First-principles data

Within r2SCAN+rVV10 with HSE06 band edges, substitutional F on the Se site (F_Se) in SiSe2 (space group P21/c, No. 14) (Wyck. 4e, frac. coords 0.01 0.05 0.75, defect's lowest-energy growth limit) is found to have a defect formation energy ΔHD,q (q = +1, EF = EV) of 0.44 eV, a defect formation energy ΔHD,q (q = 0, EF = EV) of 1.66 eV and a defect formation energy ΔHD,q (q = -1, EF = EV) of 3.71 eV.